First-principles data

Q: What does r2SCAN+rVV10 give for trigonal Ga2FeS4?
A: The barrier to sliding is 1.60 meV/Å².

Task: estimate the r2SCAN+rVV10 result for TiTe3 (P21/m).
Answer: barrier to sliding 2.28 meV/Å² and barrier to sliding, at the harder gap if there are two 2.28 meV/Å²

Q: What does r2SCAN+U+rVV10 give for V2MgF12 (P31c)?
A: The barrier to sliding is 1.38 meV/Å² and the barrier to sliding, at the harder gap if there are two is 1.38 meV/Å².

Task: estimate the rev-vdW-DF2 result for 3R-MoS2.
Answer: barrier to sliding 1.90 meV/Å² and barrier to sliding, at the harder gap if there are two 1.90 meV/Å²

Task: estimate the r2SCAN+rVV10 result for ErBiTe3 (R3m).
Answer: barrier to sliding 3.10 meV/Å² and barrier to sliding, at the harder gap if there are two 3.10 meV/Å²

Task: estimate the r2SCAN+rVV10 result for 2H-SnS2.
Answer: barrier to sliding 1.75 meV/Å² and barrier to sliding, at the harder gap if there are two 1.75 meV/Å²

Task: estimate the r2SCAN+D4 result for ZrTe5 (Cmcm).
Answer: barrier to sliding 2.95 meV/Å² and barrier to sliding, at the harder gap if there are two 2.95 meV/Å²

Q: What does DFT-r2SCAN give for CaNa2Si4 (R-3m)?
A: The barrier to sliding is 1.25 meV/Å² and the barrier to sliding, at the harder gap if there are two is 1.25 meV/Å².